Simulation summary

K2Se4SnZr (P2/m) by HSE06 hybrid DFT => calculated bandgap energy 0.31 eV
BaCa2O8P2 (R-3) by HSE06 hybrid DFT => ion-clamped dielectric constant 2.94, refractive index 1.71, optical anisotropy Δn 0.011, optical reflectivity at photon energies below E_g 0.069, high-frequency polarizability α_∞ 15.3 Å³ per formula unit
K2MnP2S7 (P-1) by r2SCAN+rVV10 shifted to the HSE06 gap => zero-frequency electronic refractive index 2.34, ion-clamped dielectric constant 5.49, refractive index n (λ = 589 nm) 2.48, birefringence Δn at long wavelengths 0.379, optical anisotropy Δn (589 nm) 0.427, photon energy at which the direct absorption coefficient reaches 1 μm⁻¹ 1.23 eV
B35 CoSn by r2SCAN meta-GGA => formation energy from the elements 0.06 eV atom⁻¹; vs observed: formation enthalpy = -30.1 kJ/mol (298 K)
tetragonal CoSn2(110) on a tetragonal HgCdTe2(001) [zincblende (100)] substrate by r2SCAN+rVV10 (remark: this method failed a lab check: work of separation) => ideal work of separation (W_sep) 0.70 J m-2
AlPtTa2 (Immm) by r2SCAN meta-GGA => volume per atom 16.2 Å^3/atom
delafossite AlCuO2 (R-3m), +1% (10-10) biaxial strain by r2SCAN meta-GGA => lowest zone-centre optic mode frequency (negative when imaginary) 157.2 cm^-1, isotropic average of the lattice thermal conductivity tensor at room temperature 58.80 W/(m K), κ_L (⊥ c, 300 K) 52.51 W/(m K), lattice contribution to the c-axis thermal conductivity at room temperature 71.36 W/(m K), average κ_L at room temperature (isotopically pure) 59.60 W/(m K); vs observed: unstrained AlCuO2 (delafossite, R-3m): thermal conductivity = 3.5 W/(m K) (298 K, bulk material)
NbVO5 (Pnma) by HSE06 hybrid DFT => calculated direct gap E_g^dir 3.31 eV, bandgap calculated with spin–orbit coupling (SOC) 3.27 eV
C7H2BrCl2N (P2_1/c) by r2SCAN+rVV10 => per-atom electron population of the occupied C(2p) states 2.6, band center ε_2p − E_VBM of occupied C states -4.87 eV, per-atom electron population of the occupied H(1s) states 0.7, band center ε_1s − E_VBM of occupied H states -5.69 eV, per-atom electron population of the occupied N(2p) states 3.5, band center ε_2p − E_VBM of occupied N states -2.85 eV
MnIn2TiO6 (R3) by HSE06 hybrid DFT => calculated direct gap E_g^dir 2.89 eV
4H-CSi (P6_3mc), complex formed by an interstitial F atom and P incorporated on the Si sublattice (F(i)–P(Si)) by r2SCAN meta-GGA => trap level E_t − E_v (0/+2) 0.11 eV
In0.0625Ga0.9375P/In0.125Al0.8125Ga0.0625P on AlAs0.25P0.75(001) by HSE06+SOC => electron barrier from In0.0625Ga0.9375P into In0.125Al0.8125Ga0.0625P -0.359 eV, hole barrier from In0.0625Ga0.9375P into In0.125Al0.8125Ga0.0625P 0.494 eV, calculated E_g(In0.0625Ga0.9375P) 2.074 eV, calculated E_g(In0.125Al0.8125Ga0.0625P) 2.208 eV
Ca2Cl9Cs3Mg (P-3m1), at a temperature of 300 K by r2SCAN+rVV10 => intragrain lattice thermal conductivity along a for a grain size of 100 nm 0.84 W/(m K), b-axis κ_ph within one 100 nm crystallite 0.84 W/(m K), κ_L ∥ c (within one 100 nm grain) 0.81 W/(m K)
ordered Hg0.5Zn0.5SiBi2 (I-4) by r2SCAN meta-GGA => lowest zone-centre optic mode frequency (negative when imaginary) 14.90 cm^-1
GaMoZr2 (P4/mmm) by r2SCAN meta-GGA => Fermi-level DOS projected onto Zr 4d orbitals (per eV per Zr atom) 0.47, Fermi-level DOS projected onto Mo 4d orbitals (per eV per Mo atom) 0.81, Fermi-level DOS projected onto Ga 4s orbitals (per eV per Ga atom) 0.013, Fermi-level DOS projected onto Ga 4p orbitals (per eV per Ga atom) 0.36
BLi3S3 (Pnma) by r2SCAN meta-GGA => shortest B–S distance 1.83 angstrom, shortest Li–S distance 2.45 angstrom
Al2InSr5 (I4/mcm) by r2SCAN meta-GGA => V_zz(Al) -2.65 ×10²¹ V/m², quadrupole asymmetry parameter for aluminum 0.01, size of the Al NMR quadrupolar coupling C_Q 9.40 MHz, highest nuclear quadrupole resonance frequency of aluminum 2.82 MHz
InAs (P42/mnm) by G₀W₀@r2SCAN (with r2SCAN's spin-orbit coupling added) => calculated direct QP gap (G₀W₀+SOC) 0.37 eV, calculated difference between the direct and fundamental band gaps (G0W0+SOC) 0.00 eV
C21H14O5 (P-1) by r2SCAN+rVV10 shifted to the HSE06 gap => zero-frequency electronic refractive index 1.90, ion-clamped dielectric constant 3.62, refractive index n (λ = 589 nm) 1.99, birefringence Δn at long wavelengths 0.591, optical anisotropy Δn (589 nm) 0.716, Abbe's number 12
At4Cs2Eu (I4/mmm) by r2SCAN+rVV10 => size of the Eu NMR quadrupolar coupling C_Q 57.6 MHz, highest nuclear quadrupole resonance frequency of europium 17.3 MHz
MgB2O4 (Pbcn), at 300 K by r2SCAN meta-GGA => lattice thermal conductivity 6.7 W/(m K), lattice thermal conductivity κ_l in the absence of isotopic disorder 7.0 W/(m K), lattice thermal conductivity at a grain size of 100 nm 5.9 W/(m K), lattice thermal diffusivity 2.7 mm²/s, isochoric heat capacity per unit volume 2.43 MJ/(m³ K), C_v-weighted anharmonic phonon linewidth as % of frequency 2.1
In3LaPt (I4mm), +2% (001) biaxial strain, out-of-plane dimension fixed by DFT (PBEsol) (remark: without LO-TO splitting) => ω_max(Γ) 180 cm^-1
Ni7Sn2SiP2 (I4/mmm) by r2SCAN meta-GGA => plasma frequency 4.10 eV, Fermi-surface rms average of v_F 5.44 ×10⁵ m/s, ρ·λ 17.1 ×10⁻¹⁶ Ω m², lowest plasma frequency ω_p 1.78 eV, largest intraband plasma frequency 4.87 eV, product of bulk resistivity and mean free path (ρ_0λ) along the optimal axis 12.3 ×10⁻¹⁶ Ω m²
BaLa2Pd9 (R-3m) by r2SCAN meta-GGA => C11 169 GPa, C12 98.7 GPa, C13 78.4 GPa, C33 174 GPa, C44 26.3 GPa, C14 13.7 GPa